r2SCAN gives the (10-11) surface plane of Ni$_2$SbTe (space group P-6m2, hexagonal) (slab: large) a F adsorption energy (r2SCAN) of -0.02 eV.